## Ga0.4O0.6 glass, Ti interstitial defect (Ti(i))
HSE results
remark: this method failed its lab check; a learned potential made the glass; only 3 of 6 sites gave a value
CTL standard deviation across sites, (+1/0), relative to E_VBM: 0.64 eV
CTL standard deviation across sites, (+2/0), relative to E_VBM: 0.27 eV

## Si0.3636N0.1818O0.4545 glass, N-on-O antisite defect (NO)
HSE results
remark: this method failed its lab check in oxides; a learned potential made the glass; HSE06 spreads holes too much in silica; often metastable
CTL standard deviation across sites, (+1/0), relative to E_VBM: 0.84 eV

## La0.1818Si0.1818O0.6364 glass, Al at the La position (AlLa)
HSE results
remark: this method failed its lab check; a learned potential made the glass
CTL standard deviation across sites, (+1/0), relative to E_VBM: 0.15 eV

## Al0.5N0.5 glass, Li interstitial defect (Li(i))
HSE results
remark: this method failed its lab check in oxides; a learned potential made the glass; the carrier often lies away from the defect
CTL standard deviation across sites, (+1/0), relative to E_VBM: 0.29 eV

## Sc0.4O0.6 glass, O monovacancy (VO)
HSE results
remark: this method failed its lab check; a learned potential made the glass
CTL standard deviation across sites, (+2/+1), relative to E_VBM: 0.29 eV
CTL standard deviation across sites, (+1/0), relative to E_VBM: 0.22 eV
CTL standard deviation across sites, (0/-1), relative to E_VBM: 0.22 eV
CTL standard deviation across sites, (-1/-2), relative to E_VBM: 0.14 eV
CTL standard deviation across sites, (+2/0), relative to E_VBM: 0.15 eV
CTL standard deviation across sites, (0/-2), relative to E_VBM: 0.09 eV

## In0.4O0.6 glass, holes trapped by the film itself
HSE results
remark: this method failed its lab check; a learned potential made the glass
CTL standard deviation across sites, (+2/+1), relative to E_VBM: 0.51 eV
CTL standard deviation across sites, (+1/0), relative to E_VBM: 0.09 eV
CTL standard deviation across sites, (+2/0), relative to E_VBM: 0.25 eV